{"compound": "HfGeSi2O8", "space_group": "I-4m2", "method": "SevenNet-l3i5 (machine-learned potential)", "volume of the unit cell (24 atoms) [Å³]": 249.4}
{"compound": "Cs2Co2O5", "space_group": "Cmce", "method": "r2SCAN", "volume of the unit cell (36 atoms) [Å³]": 743.0, "volume per atom [Å³]": 20.64}
{"compound": "LiFe2Pd4Cu", "space_group": "R-3m", "method": "r2SCAN", "conventional cell volume (hexagonal axes, 24 atoms) [Å³]": 323.0}
{"compound": "rhombohedral bismuth triiodide", "method": "LAK", "unit-cell volume (hexagonal axes) [Å³]": 1120, "number of atoms in the cell": 24, "volume per atom [Å³]": 46.67}
{"compound": "InAl3P4", "space_group": "Amm2", "method": "GFN1-xTB (tight binding)", "unit-cell volume [Å³]": 363.5, "number of formula units Z": 2}
{"compound": "ZrGeO4", "space_group": "Cmmm", "method": "PET-OMAD-S (machine-learned potential)", "unit cell volume [Å³]": 133.2, "number of atoms in the cell": 12}
{"compound": "Pt2Ti3C2", "space_group": "R-3m", "method": "r2SCAN", "unit cell volume (hexagonal axes, 21 atoms) [Å³]": 265.0}
{"compound": "LiClF2", "space_group": "P63/mmc", "method": "LDA", "cell volume V (8 atoms) [Å³]": 98.93}
{"compound": "ordered AlSb0.75P0.25", "space_group": "P-43m", "method": "PET-OMAD-S (machine-learned potential)", "cell volume V (8 atoms) [Å³]": 213.4}
{"compound": "Ti3Rh6Sn2Ge", "space_group": "Immm", "method": "PBEsol", "conventional cell volume [Å³]": 355.4, "number of atoms in the cell": 24}
{"compound": "GaCu2S3", "space_group": "Fdd2", "method": "r2SCAN", "unit cell volume (96 atoms) [Å³]": 1745, "volume per atom [Å³]": 18.18}
{"compound": "MoCoP", "space_group": "Pnma", "method": "r2SCAN", "unit cell volume [Å³]": 143.4, "number of atoms in the cell": 12}
{"compound": "PdNi2Ge", "space_group": "P4/mmm", "method": "N12", "cell volume (Z = 1) [Å³]": 48.88, "volume per atom [Å³]": 12.22}
{"compound": "ZnPtPd", "space_group": "Pnma", "method": "PBE", "unit cell volume [Å³]": 178.2, "number of formula units Z": 4, "volume per atom [Å³]": 14.85}
{"compound": "HgAsAlSeTe3", "space_group": "P1", "method": "PBEsol", "volume of the unit cell (7 atoms) [Å³]": 211.2}
{"compound": "wurtzite GaAs", "space_group": "P63mc", "method": "PBE", "conventional cell volume (4 atoms) [Å³]": 94.79}
{"compound": "ZrAl4GeO10", "space_group": "Amm2", "method": "rigid-ion Morse (force field)", "cell volume [Å³]": 335.0, "number of formula units Z": 2, "volume per atom [Å³]": 10.47}
{"compound": "CoFeB2", "space_group": "Pmc21", "method": "WC", "unit cell volume [Å³]": 61.80, "number of formula units Z": 2}
{"compound": "Zn2Mg2TeSe3", "space_group": "Fmm2", "method": "PET-OMat-S (machine-learned potential)", "cell volume V [Å³]": 859.2, "number of formula units Z": 4}
{"compound": "MgSc3Ni2", "space_group": "P4/mmm", "method": "PET-OMat-S (machine-learned potential)", "volume of the unit cell [Å³]": 111.0, "number of formula units Z": 1}
{"compound": "Al3Fe4Ta", "space_group": "P4/mmm", "method": "r2SCAN", "cell volume V (8 atoms) [Å³]": 101.3}
{"compound": "Mo2La2C3", "space_group": "C2/m", "method": "PBEsol", "unit cell volume (14 atoms) [Å³]": 224.0}
{"compound": "ThNa2Sb2", "space_group": "P-3m1", "method": "PBEsol", "unit cell volume (Z = 1) [Å³]": 154.6, "volume per atom [Å³]": 30.93}
{"compound": "In2B", "space_group": "C2", "method": "r2SCAN", "cell volume (Z = 48) [Å³]": 3119}